Calculated properties

| formula | space group | method | remark | result |
|---|---|---|---|---|
| Rh2In2Sn | No. 164 | HSE06 | - | conventional cell volume (Z = 1) 94.89 Å³ |
| NbTaZr2Si4 | Pmmm | PET-MAD-S 1.6 (machine-learned potential) | - | conventional cell volume 135.6 Å³; number of atoms in the cell 8; volume per atom 16.95 Å³ |
| NaCa2Al6 | P-3m1 | r2SCAN | - | conventional cell volume 377.6 Å³; number of formula units Z 2 |
| ScCrGa2 | No. 123 | LDA | not the ground state | conventional cell volume (4 atoms) 60.21 Å³ |
| Na2AuInP2 | No. 115 | PW91 | - | conventional cell volume (6 atoms) 130.3 Å³; volume per atom 21.71 Å³ |
| Sc6Cu4AlIn | Fmmm | PBEsol | doubtful: it relaxed to a cell whose proportions differ from the given one's by over 8% | conventional cell volume (48 atoms) 857.8 Å³ |
| PtNiGe2 | Pmn21 | PBEsol | - | conventional cell volume 118.1 Å³; number of atoms in the cell 8 |
| KZrF5 | P4/mmm | HSE06 | - | conventional cell volume (Z = 1) 137.5 Å³; volume per atom 19.65 Å³ |